Task: estimate the r2SCAN result for a (001) slab of IrErGe<sub>2</sub> (space group No. 71) (top layer a half-occupied layer of Er, then 2 Ge).
Answer: mean in-plane tensile surface stress -0.9 N/m

Q: What does r²SCAN+rVV10 give for a (-111) slab of ordered SnSe<sub>1.5</sub>S<sub>0.5</sub> (space group No. 2) (top layer Se, then S, from the bulk band edges)?
A: The surface ionization potential (IP) is 6.29 eV.

Q: What does r2SCAN give for chalcopyrite zinc silicon arsenide (space group No. 122) (+1.2% uniaxial strain parallel to [001])?
A: The average electron effective mass is 0.31 m_0.

Task: estimate the HSE06 result for an interstitial H atom (H<sub>i</sub>) in NaYPO<sub>4</sub>F (space group No. 12).
Answer: transition level (+/-) above E<sub>v</sub> 4.83 eV and transition level (+/-) below E<sub>c</sub> 2.68 eV

Q: What does r²SCAN+rVV10 with HSE06 band edges give for cubic PbS(100) deposited on tetragonal Rb<sub>2</sub>HgO<sub>2</sub>(001)?
A: The VBM of the film relative to the substrate is 1.48 eV and the CBM of the film relative to the substrate is -1.47 eV.

Task: estimate the r²SCAN+U result for Ra2YbMoO6 (space group R-3m).
Answer: mean atomic volume 15.1 Å³/atom

Task: estimate the HSE06 result for Al<sub>4</sub>In<sub>2</sub>N<sub>3</sub>As<sub>3</sub> (space group No. 156).
Answer: mean density of states in a window of roughly ±0.4 eV centred on E<sub>F</sub> 0.043 states/eV per atom

Q: What does r2SCAN give for VMo2Pd8 (space group C2/m)?
A: The average partial charge on vanadium by Bader partitioning is 1.27 e, the average partial charge on molybdenum by Bader partitioning is 0.81 e and the average partial charge on palladium by Bader partitioning is -0.36 e.

Q: What does r²SCAN+U give for UK<sub>2</sub>RbF<sub>6</sub> (space group No. 146)?
A: The abs(m<sub>spin</sub>) on U (SOC) is 2.36 μB and the total spin magnetic moment with spin-orbit coupling is 2.90 μB per formula unit.

Q: What does r2SCAN give for orthorhombic NiTiSi?
A: The second-order elastic constant C<sub>11</sub> is 310 GPa, the second-order elastic constant C<sub>12</sub> is 127 GPa, the second-order elastic constant C<sub>13</sub> is 102 GPa, the second-order elastic constant C<sub>22</sub> is 292 GPa, the second-order elastic constant C<sub>23</sub> is 136 GPa and the second-order elastic constant C<sub>33</sub> is 349 GPa.

Q: What does r2SCAN give for LaGdCu2O2Se2 (space group P4mm)?
A: The per-atom electron population of the occupied La(5d) states is 1.3, the DOS-weighted average of E − E<sub>VBM</sub> over occupied La 5d states is -4.20 eV, the per-atom electron population of the occupied La(4f) states is 0.2, the DOS-weighted average of E − E<sub>VBM</sub> over occupied La 4f states is -3.15 eV, the per-atom electron population of the occupied Gd(5d) states is 1.3 and the DOS-weighted average of E − E<sub>VBM</sub> over occupied Gd 5d states is -4.20 eV.

Task: estimate the r2SCAN result for Al<sub>2</sub>Au<sub>3</sub>Cu<sub>2</sub> (space group No. 12).
Answer: Fermi-level density of states 0.27 per eV per atom